Task: estimate the r2SCAN+rVV10 result for C3H8CaNO7P (P21).
Answer: elastic constant (C44) 18.0 GPa, elastic constant (C55) 33.3 GPa, elastic constant (C66) 15.6 GPa, elastic constant (C15) -3.3 GPa, elastic constant (C25) -1.1 GPa and elastic constant (C35) 1.0 GPa

Task: estimate the r2SCAN+D3(BJ) result for Mo2S8TaW (Cm).
Answer: shortest distance from Ta to its first shell of neighbours 2.430 Å and longest distance from Ta to its first shell of neighbours 2.443 Å

Q: What does r2SCAN+rVV10 give for tetragonal Zr3Ge(110)/hexagonal WS2(0001)?
A: The shortest distance across is 2.47 Å and the interface dipole is -0.75 eV.

Task: estimate the r2SCAN+U result for Ni5O8 (R-3m).
Answer: computed least direct gap 1.36 eV

Q: What does DFT-r2SCAN give for AlBe3H9 (Cc)?
A: The energy above hull is 30 meV/atom, the cohesive energy is 2.82 eV/atom and the density is 0.95 g/cm³.

Q: What does DFT-r2SCAN give for BaGa3In (I4mm)?
A: The states at the Fermi level is 0.30 per eV per atom.

Q: What does MACE-MPA-0 (machine-learned potential) give for BaMgO4 (C2)?
A: The shear modulus (Hill average) is 29.77 GPa, the Young's modulus (Hill average) is 79.70 GPa, the highest zone-centre vibration of the computed cell is 842.9 cm⁻¹, the Poisson's ratio (Hill average) is 0.339, the longitudinal speed of sound in a polycrystal is 5.261 km/s and the transverse speed of sound in a polycrystal is 2.599 km/s.

Task: estimate the vdW-DF3-opt2 result for CRe3 (P-6m2).
Answer: computed band gap 0.0 eV

Task: estimate the PET-OMAD-S (machine-learned potential) result for Sr4MgZn3 (I4/mmm).
Answer: transverse speed of sound in a polycrystal 2.146 km/s and elastic Debye temperature 228.6 K

Q: What does revPBE give for grossite CA2?
A: The formation energy is -2.9 eV/atom.
Experimentally, it has a formation enthalpy of -4023.8 kJ/mol (298 K).

Task: estimate the DFT-r2SCAN result for Pt8Ti(301) (I4/mmm) (terminated by Pt8Ti over Pt8Ti).
Answer: work function 5.4 eV

Q: What does SCAN give for SrAu2Cd (R-3m)?
A: The formation energy is -0.7 eV/atom.

Task: estimate the r2SCAN+rVV10 result for cubic RuAl(100)/orthorhombic Rb2P3(111) (remark: this method failed a lab check: work of separation).
Answer: work of separation 3.36 J/m²

Task: estimate the DFT-r2SCAN result for Ca2LaSnN (P4/mmm).
Answer: sunlight absorbed by an opaque piece 63 %, daylight through a 10 nm film 40 %, width of hyperbolic range 0.00 eV and mean interband ε2 from 800 to 2500 nm 9.2

Task: estimate the DFT-r2SCAN result for Li2RhSi2 (R-3m).
Answer: resistivity times mean free path along worst axis 14.9 ×10⁻¹⁶ Ω m²

Q: What does DFT-r2SCAN give for AgVAsO6 (C2/c)?
A: The field gradient Vzz (As) is 1.18 ×10²¹ V/m², the field gradient's asymmetry (As) is 0.00, the quadrupole coupling size (As) is 8.90 MHz and the highest NQR line (As) is 4.45 MHz.

Q: What does DFT-HSE06 give for SrMnSi2O6 (C2/c)?
A: The computed least direct gap is 4.94 eV.

Q: What does DFT-r2SCAN give for F5H4K (I41/a)?
A: The energy above hull is 0.0 meV/atom, the cohesive energy is 3.46 eV/atom and the density is 1.86 g/cm³.
In the lab, it shows a density of 1.7 g/cm³ (scheelite type, single crystal, X-ray density, single-crystal X-ray diffraction).

Q: What does r2SCAN+rVV10 give for K3Rb3S4Te2 (P-62m)?
A: The mean electron effective mass is 0.22 m_e.

Q: What does r2SCAN+rVV10 give for MgPSeS2 (C2/m)?
A: The exfoliation energy is 14.2 meV/Å², the exfoliation energy is 47 meV/atom, the exfoliation energy from a better stacking is 14.7 meV/Å², the layer ionisation energy is 6.58 eV and the layer electron affinity is 3.64 eV.

Q: What does r2SCAN+rVV10 give for cubic AlP(110)/orthorhombic La3TaO7(001)?
A: The work of separation is 1.80 J/m², the shortest distance across is 1.81 Å and the interface dipole is 2.25 eV.

Task: estimate the r2SCAN+rVV10 result for C11H9N5O (P21).
Answer: field gradient Vzz (O) -13.7 ×10²¹ V/m², field gradient's asymmetry (O) 0.42, quadrupole coupling size (O) 8.46 MHz and highest NQR line (O) 2.46 MHz

Task: estimate the DFT-HSE06 result for Ca2ScSbO6 (P21/c).
Answer: computed band gap 5.8 eV

Q: What does r2SCAN+rVV10 give for Im-3m Mo(110) on Pm-3m HoTl(110)?
A: The work of separation is 3.22 J/m², the shortest distance across is 2.73 Å and the contact potential is 1.09 eV.